DFT results

TaMoAu [Cmmm] | HSE06 | unit cell volume (12 atoms) 200.2 Å³
AlB2-type YB$_2$ [P6/mmm] | PET-OMat-S (machine-learned potential) | unit cell volume 36.27 Å³ | number of atoms in the cell 3
MnIrAl2 [I4/mmm] | r²SCAN | unit cell volume 109.4 Å³ | number of atoms in the cell 8
Mg$_6$CoNi$_2$ [C222] | PBE | unit cell volume 619.2 Å³ | number of atoms in the cell 36
PbTiWO$_6$ [P2$_1$/c] | r²SCAN | unit cell volume (Z = 4) 448.2 Å³ | volume per atom 12.45 Å³
Ta$_3$Ru$_2$Rh [Pmma] | r²SCAN | unit cell volume 189.2 Å³ | number of formula units Z 2
Cu5FeGa6O13 [P-6m2] | r2SCAN+U | unit cell volume 275.2 Å³ | number of atoms in the cell 25 | volume per atom 11.01 Å³
La$_3$Cu [P4/mmm] | SevenNet-l3i5 (machine-learned potential) (remark: doubtful: it relaxed to a cell whose proportions differ from the given one's by over 8%) | unit cell volume 124.6 Å³ | number of formula units Z 1
alpha-Zr [P6$_3$/mmc] | PET-MAD-S 1.6 (machine-learned potential) | unit cell volume 47.21 Å³ | number of atoms in the cell 2
YScGaN$_3$ [P3m1] | r²SCAN | unit cell volume (6 atoms) 70.46 Å³ | volume per atom 11.74 Å³
In2Sn2S5 [P21/m] | r2SCAN+rVV10 | unit cell volume 422.8 Å³ | number of atoms in the cell 18
PbFe$_2$S$_3$ [Cmcm] | PBE | unit cell volume (Z = 4) 453.9 Å³
Co$_3$Ir$_3$Ni$_2$Si$_4$ [I-42m] | PBEsol | unit cell volume 312.8 Å³ | number of atoms in the cell 24
W2VReS8 [Imm2] | rVV10 | unit cell volume 437.5 Å³ | number of atoms in the cell 24 | volume per atom 18.23 Å³
MgCdSSe [Pmc2$_1$] | PBEsol | unit cell volume 202.3 Å³ | number of formula units Z 2
RhPt$_4$ [I4/m] | vdW-DF2 | unit cell volume (Z = 2) 169.6 Å³ | volume per atom 16.96 Å³
B2 ScAs | r²SCAN | unit cell volume (Z = 1) 38.78 Å³
Zn$_3$SSe$_2$ [P3m1] | SevenNet-0 (machine-learned potential) | unit cell volume 134.8 Å³ | number of atoms in the cell 6
RuCu$_2$Al$_3$ [P-3m1] | PBEsol | unit cell volume 77.85 Å³ | number of atoms in the cell 6
C$_{25}$H$_{28}$N$_2$O$_{12}$S$_2$ [P1] | r2SCAN+rVV10 | unit cell volume (Z = 1) 658.3 Å³ | volume per atom 9.540 Å³
Hf2TaGe2 [P4/mbm] | r²SCAN | unit cell volume 178.0 Å³ | number of formula units Z 2 | volume per atom 17.80 Å³
LaBO3 [Pmma] | r²SCAN | unit cell volume 1067 Å³ | number of atoms in the cell 80
PtGe [F-43m] | PBE | unit cell volume 180.0 Å³ | number of formula units Z 4
SiB$_2$O$_5$ [P2$_1$2$_1$2$_1$] | r²SCAN | unit cell volume (32 atoms) 278.1 Å³ | volume per atom 8.690 Å³
TlNb$_6$S$_8$ [P-3] | r²SCAN | unit cell volume 276.6 Å³ | number of atoms in the cell 15
TaRu$_3$ [P6$_3$/mmc] | HSEsol | unit cell volume (Z = 2) 112.4 Å³ | volume per atom 14.05 Å³
In$_3$AlN$_3$Sb [P3m1] | HISS | unit cell volume (Z = 1) 142.0 Å³
VNi$_7$Ge$_2$ [I4/mmm] | optB88-vdW | unit cell volume 254.3 Å³ | number of formula units Z 2
Sr$_2$SH$_2$ [P-3m1] | r2SCAN-L | unit cell volume (5 atoms) 104.4 Å³
Ga3Al4As6Sb [Imm2] | r²SCAN | unit cell volume 663.3 Å³ | number of formula units Z 2
AlH3 [R-3c] | PBEsol | unit cell volume (hexagonal axes) 191.4 Å³ | number of atoms in the cell 24
Ag2ScVS4 [C2/m] | r²SCAN | unit cell volume 339.4 Å³ | number of formula units Z 2